First-principles data

| Formula | Symmetry | Case | Theory | Remark | Formation energy [eV] |
|---|---|---|---|---|---|
| Li2SrSnSe4 | I-42m | neutral Sr-on-Li antisite, 32-atom cell, from the pure elements | DFT (LDA) | doubtful: it includes the strain energy of another functional's geometry | -0.63 |
| beryllium aluminium oxide | Fd$\bar{3}$m | $\mathrm{V_{O}}$[0] center, oxygen chemical potential at its upper limit | DFT-HSE06 | - | 7.10 |